La3IrAu (P-1)
functional: r2SCAN
plasma energy: 2.42 eV
rms band velocity at the Fermi level: 3.05 ×10⁵ m/s
ρ·λ: 27.0 ×10⁻¹⁶ Ω m²
minimum plasma frequency: 2.07 eV
ħω_p (max): 2.61 eV
electrical resistivity times electron mean free path (ρ·λ) for transport along the best axis: 23.1 ×10⁻¹⁶ Ω m²

LaYbZn2 (Fm-3m)
functional: r2SCAN
plasma energy: 4.01 eV
rms band velocity at the Fermi level: 4.31 ×10⁵ m/s
ρ·λ: 14.1 ×10⁻¹⁶ Ω m²

Sc3RhGa3Si2 (P-62m)
functional: r2SCAN
plasma energy: 2.86 eV
rms band velocity at the Fermi level: 4.43 ×10⁵ m/s
ρ·λ: 28.2 ×10⁻¹⁶ Ω m²
minimum plasma frequency: 2.81 eV
ħω_p (max): 2.95 eV
electrical resistivity times electron mean free path (ρ·λ) for transport along the best axis: 22.7 ×10⁻¹⁶ Ω m²

Ta4Nb3W (Pmna)
functional: r2SCAN
plasma energy: 7.64 eV
rms band velocity at the Fermi level: 5.82 ×10⁵ m/s
ρ·λ: 5.16 ×10⁻¹⁶ Ω m²
minimum plasma frequency: 7.62 eV
ħω_p (max): 7.67 eV
electrical resistivity times electron mean free path (ρ·λ) for transport along the best axis: 5.13 ×10⁻¹⁶ Ω m²

Zr2Cu2Si3 (Cmcm)
functional: r2SCAN
plasma energy: 2.63 eV
rms band velocity at the Fermi level: 3.69 ×10⁵ m/s
ρ·λ: 29.6 ×10⁻¹⁶ Ω m²
minimum plasma frequency: 2.18 eV
ħω_p (max): 2.83 eV
electrical resistivity times electron mean free path (ρ·λ) for transport along the best axis: 25.1 ×10⁻¹⁶ Ω m²

CaPd3Cu8 (P3m1)
functional: r2SCAN
plasma energy: 4.32 eV
rms band velocity at the Fermi level: 5.31 ×10⁵ m/s
ρ·λ: 14.6 ×10⁻¹⁶ Ω m²
minimum plasma frequency: 3.62 eV
ħω_p (max): 4.63 eV
electrical resistivity times electron mean free path (ρ·λ) for transport along the best axis: 12.8 ×10⁻¹⁶ Ω m²

Ba5RhPd (C2/c)
functional: r2SCAN
plasma energy: 1.62 eV
rms band velocity at the Fermi level: 2.64 ×10⁵ m/s
ρ·λ: 52.2 ×10⁻¹⁶ Ω m²
minimum plasma frequency: 1.47 eV
ħω_p (max): 1.73 eV
electrical resistivity times electron mean free path (ρ·λ) for transport along the best axis: 46.2 ×10⁻¹⁶ Ω m²

Pt2AuTe3 (P-3m1)
functional: r2SCAN
plasma energy: 2.91 eV
rms band velocity at the Fermi level: 4.40 ×10⁵ m/s
ρ·λ: 29.5 ×10⁻¹⁶ Ω m²
minimum plasma frequency: 2.56 eV
ħω_p (max): 3.08 eV
electrical resistivity times electron mean free path (ρ·λ) for transport along the best axis: 27.3 ×10⁻¹⁶ Ω m²

UPu2N4 (Pbam)
functional: r2SCAN
plasma energy: 0.98 eV
rms band velocity at the Fermi level: 0.80 ×10⁵ m/s
ρ·λ: 43.4 ×10⁻¹⁶ Ω m²
minimum plasma frequency: 0.70 eV
ħω_p (max): 1.15 eV
electrical resistivity times electron mean free path (ρ·λ) for transport along the best axis: 31.7 ×10⁻¹⁶ Ω m²

LaSiP (Cmcm)
functional: r2SCAN
plasma energy: 4.14 eV
rms band velocity at the Fermi level: 8.36 ×10⁵ m/s
ρ·λ: 25.0 ×10⁻¹⁶ Ω m²
minimum plasma frequency: 0.77 eV
ħω_p (max): 6.05 eV
electrical resistivity times electron mean free path (ρ·λ) for transport along the best axis: 12.2 ×10⁻¹⁶ Ω m²

NiPdNbTe3 (P21/m)
functional: r2SCAN+rVV10
plasma energy: 2.09 eV
rms band velocity at the Fermi level: 2.96 ×10⁵ m/s
ρ·λ: 37.4 ×10⁻¹⁶ Ω m²
minimum plasma frequency: 0.91 eV
ħω_p (max): 3.12 eV
electrical resistivity times electron mean free path (ρ·λ) for transport along the best axis: 18.7 ×10⁻¹⁶ Ω m²

HfTi3Al3 (P63/m)
functional: r2SCAN
plasma energy: 1.97 eV
rms band velocity at the Fermi level: 2.23 ×10⁵ m/s
ρ·λ: 30.1 ×10⁻¹⁶ Ω m²
minimum plasma frequency: 1.68 eV
ħω_p (max): 2.44 eV
electrical resistivity times electron mean free path (ρ·λ) for transport along the best axis: 19.7 ×10⁻¹⁶ Ω m²

SrRhPdSb2 (P4/nmm)
functional: r2SCAN
plasma energy: 4.53 eV
rms band velocity at the Fermi level: 6.10 ×10⁵ m/s
ρ·λ: 15.6 ×10⁻¹⁶ Ω m²
minimum plasma frequency: 3.23 eV
ħω_p (max): 5.05 eV
electrical resistivity times electron mean free path (ρ·λ) for transport along the best axis: 12.5 ×10⁻¹⁶ Ω m²

Mg2V4O9 (C2/c)
functional: r2SCAN+U
plasma energy: 0.42 eV
rms band velocity at the Fermi level: 0.77 ×10⁵ m/s
ρ·λ: 228 ×10⁻¹⁶ Ω m²
minimum plasma frequency: 0.24 eV
ħω_p (max): 0.61 eV
electrical resistivity times electron mean free path (ρ·λ) for transport along the best axis: 114 ×10⁻¹⁶ Ω m²

CaF (P4/nmm)
functional: r2SCAN+rVV10
plasma energy: 3.63 eV
rms band velocity at the Fermi level: 6.38 ×10⁵ m/s
ρ·λ: 24.2 ×10⁻¹⁶ Ω m²
minimum plasma frequency: 0.72 eV
ħω_p (max): 4.41 eV
electrical resistivity times electron mean free path (ρ·λ) for transport along the best axis: 16.3 ×10⁻¹⁶ Ω m²

Sc4Rh2CuZn (R-3m)
functional: r2SCAN
plasma energy: 5.16 eV
rms band velocity at the Fermi level: 5.31 ×10⁵ m/s
ρ·λ: 10.3 ×10⁻¹⁶ Ω m²
minimum plasma frequency: 5.06 eV
ħω_p (max): 5.21 eV
electrical resistivity times electron mean free path (ρ·λ) for transport along the best axis: 10.1 ×10⁻¹⁶ Ω m²